Computed values

AuGa (space group I41/amd)
functional: DFT-LDA
cell volume (Z = 4): 132.0 Å³

rutile SnO2
functional: r2SCAN meta-GGA
volume of the unit cell (Z = 2): 72.87 Å³

Sr3Pt5Al6 (space group Pmmn)
functional: r2SCAN meta-GGA
unit cell volume: 577.4 Å³
number of atoms in the cell: 28

Ga6Al4P8SbAs (space group Pm, monoclinic)
functional: GFN1-xTB (tight binding)
unit cell volume: 453.9 Å³
number of formula units Z: 1

LiIrTe2 (space group P63/mmc, hexagonal)
functional: r2SCAN meta-GGA
unit-cell volume (8 atoms): 195.6 Å³

Ca2ScMoO6 (space group P21/c, monoclinic)
functional: r²SCAN+U
volume of the conventional unit cell: 241.0 Å³
number of atoms in the cell: 20

Ra4SrTe5 (space group R-3m, rhombohedral)
functional: r2SCAN meta-GGA
volume of the conventional unit cell (hexagonal axes, Z = 3): 1374 Å³
volume per atom: 45.79 Å³

Sr6Cu2Sn7 (space group C2/m, monoclinic)
functional: r2SCAN meta-GGA
cell volume V (30 atoms): 900.0 Å³

In2SeS (space group P-6m2)
functional: PET-OMAD-S+D3(BJ) (machine-learned potential)
unit cell volume (8 atoms): 208.6 Å³
volume per atom: 26.08 Å³

AgHgOI (space group Pmma, orthorhombic)
functional: r²SCAN+rVV10
volume of the conventional unit cell (16 atoms): 384.6 Å³

Ge5Si3 (space group R3m, rhombohedral)
functional: GFN1-xTB (tight binding)
cell volume (hexagonal axes): 563.0 Å³
number of formula units Z: 3

GaMoO2 (space group P2/c, monoclinic)
functional: r2SCAN meta-GGA
unit cell volume: 92.00 Å³
number of formula units Z: 2

Ti3NbRu4 (space group Pmmm, orthorhombic)
functional: r2SCAN meta-GGA
cell volume V: 118.1 Å³
number of formula units Z: 1
volume per atom: 14.76 Å³

Ra2CrWO6 (space group I4/mmm)
functional: r²SCAN+U
cell volume V (20 atoms): 289.6 Å³

Ti3Ga (space group Pm-3m, cubic)
functional: r²SCAN-L
volume of the conventional unit cell (Z = 1): 64.31 Å³

Y2OsBr2 (space group R-3m, rhombohedral)
functional: rev-vdW-DF2
unit cell volume (hexagonal axes): 408.3 Å³
number of formula units Z: 3

Bi2ZnB2O7 (space group Pba2, orthorhombic)
functional: vdW-DF-cx
unit cell volume: 581.3 Å³
number of formula units Z: 4

Sc3Ge2SbTe8 (space group Cm, monoclinic)
functional: r²SCAN+rVV10
conventional cell volume (Z = 2): 832.7 Å³

Rb2RuO4 (space group Pnma, orthorhombic)
functional: r2SCAN meta-GGA
unit cell volume: 556.1 Å³
number of formula units Z: 4

BaAu2Bi4 (space group Cmmm, orthorhombic)
functional: r²SCAN+rVV10
cell volume V: 414.4 Å³
number of atoms in the cell: 14
volume per atom: 29.60 Å³

TaTiNbMo5 (space group I4mm)
functional: r2SCAN meta-GGA
conventional cell volume (Z = 2): 258.0 Å³

MgSnF6 (space group R-3)
functional: DFT (PBE)
cell volume (hexagonal axes, 24 atoms): 358.8 Å³

WMo3S8 (space group P-6m2, hexagonal)
functional: PET-OMAD-S+D3(BJ) (machine-learned potential)
conventional cell volume: 196.1 Å³
number of formula units Z: 1

Zr2IrGa3 (space group P63/mmc, hexagonal)
functional: r2SCAN meta-GGA
cell volume: 200.5 Å³
number of formula units Z: 2

LaCo2B2 (space group I4/mmm, tetragonal)
functional: r2SCAN meta-GGA
cell volume V: 131.8 Å³
number of formula units Z: 2
volume per atom: 13.18 Å³

ZrTiNb (space group Pm, monoclinic)
functional: r2SCAN meta-GGA
unit cell volume: 116.9 Å³
number of formula units Z: 2

LaSb2 (space group P4/nmm, tetragonal)
functional: r2SCAN meta-GGA
cell volume V: 184.6 Å³
number of formula units Z: 2

Sc5Ag4Li (space group P4/mmm, tetragonal)
functional: HSE06 hybrid DFT
volume of the unit cell (10 atoms): 203.8 Å³
volume per atom: 20.38 Å³

YAgSe2 (space group P3m1, trigonal)
functional: PET-OMAD-S (machine-learned potential)
unit cell volume: 101.0 Å³
number of formula units Z: 1
volume per atom: 25.26 Å³

LaIrGaN (space group P4/nmm, tetragonal)
functional: r2SCAN meta-GGA
unit cell volume: 139.8 Å³
number of formula units Z: 2
volume per atom: 17.48 Å³

K4LiCuAsP (space group Cm)
functional: r2SCAN meta-GGA
unit-cell volume: 447.5 Å³
number of atoms in the cell: 16

W5Mo4 (space group C2/m, monoclinic)
functional: r2SCAN meta-GGA
unit cell volume (18 atoms): 284.2 Å³